First-principles data

formula & functional & remark & unrelaxed work of separation [J/m²] & spacing [Å] & work function of the contact [eV] & change of vacuum level on adding the sheet [eV] \\
\hline
TiS$_2$/monolayer MoTe$_2$ contact & r2SCAN+rVV10 & - & 0.315 & 3.49 & 5.94 & -0.857 \\
Al(111)/monolayer ZrNCl contact & r2SCAN+rVV10 & - & 0.283 & 3.535 & 4.169 & 0.576 \\
Co(10$\bar{1}$0)/monolayer h-BN contact & r2SCAN+rVV10 & - & 0.462 & 2.985 & 4.829 & -1.105 \\
VTe$_2$/monolayer WSSe (Se side down) contact & r2SCAN+rVV10 & - & 0.287 & 3.652 & 4.829 & 0.667 \\
monolayer ZrSe3 on NiAl(110) & r2SCAN+rVV10 & the sheet didn't stay whole & 1.18 & 2.40 & 4.87 & 0.172 \\
CoSi$_2$(111)/monolayer PdSe$_2$ contact & r2SCAN+rVV10 & the sheet didn't stay whole & 2.42 & 2.21 & 5.29 & -0.158 \\
Ta(100)/monolayer WSSe (Se side down) contact & r2SCAN+rVV10 & - & 1.388 & 2.365 & 3.919 & 0.744 \\
monolayer InSe on Ru(10-11) & r2SCAN+rVV10 & the sheet didn't stay whole & 3.61 & 1.84 & 5.08 & 0.0481 \\
monolayer antimonene on Pt(111) & r2SCAN+rVV10 & - & 1.996 & 2.287 & 5.819 & -1.276 \\
monolayer WSi2N4 on Sb(0001) & r2SCAN+rVV10 & - & 0.242 & 3.56 & 4.30 & -0.211 \\
NbS$_2$/monolayer Bi$_2$Se$_3$ contact & r2SCAN+rVV10 & - & 0.276 & 3.20 & 6.29 & -0.371 \\
Pb(111)/monolayer HfS$_2$ contact & r2SCAN+rVV10 & - & 0.482 & 3.12 & 3.84 & 1.24 \\